{"formula": "Pd2Be11", "sg": "R3m, #160", "xc": "r²SCAN", "magnetic moment [μB per formula unit]": 0.00}
{"formula": "CdNiGe2O6", "sg": "C2/c, #15", "xc": "r²SCAN", "net moment per formula unit [μB]": 0.00}
{"formula": "Sc3Ti3N5", "sg": "Pmmm, #47", "xc": "r²SCAN", "net magnetic moment [μB/formula unit]": 0.00}
{"formula": "TlAg2Se2", "sg": "I4/mmm, #139", "xc": "r²SCAN", "magnetic moment [μB per formula unit]": 0.00}
{"formula": "PbBi", "sg": "P6_3/mmc, #194", "xc": "r²SCAN", "magnetic moment [μB/formula unit]": 0.00}
{"formula": "CaGe2Br6", "sg": "P-31m", "xc": "r²SCAN", "net magnetic moment [μB per formula unit]": 0.00}
{"formula": "delta-niobium nitride", "xc": "r²SCAN", "total spin moment [μB per formula unit]": 0.00}
{"formula": "YVZr2", "sg": "P3m1, #156", "xc": "r²SCAN", "remark": "another spin order may be lower", "total magnetic moment per formula unit [μB]": 2.19}
{"formula": "NpTc2", "sg": "R-3m", "xc": "r²SCAN", "magnetic moment [μB/formula unit]": 2.84}
{"formula": "K2CoTiO4", "sg": "I-4, #82", "xc": "r2SCAN+U", "magnetic moment [μB per formula unit]": 0.00}
{"formula": "HgCdSeS", "sg": "I2_12_12_1, #24", "xc": "r²SCAN", "net magnetic moment [μB per formula unit]": 0.00}
{"formula": "YMn4Pd3O12", "sg": "Im-3, #204", "xc": "r²SCAN", "remark": "another spin order may be lower", "magnetic moment [μB per formula unit]": 13.0}